Computed values

Task: estimate the DFT (r2SCAN) result for Zr2FeCo [P4/mmm].
Answer: Zr 4d PDOS at E_F (states/eV/Zr atom) 0.41, Fe 3d PDOS at E_F (states/eV/Fe atom) 0.45 and Co 3d PDOS at E_F (states/eV/Co atom) 0.22

Q: What does DFT (r2SCAN) give for MnCu2Zn6 [C2/m]?
A: The bulk modulus B_0 is 108 GPa.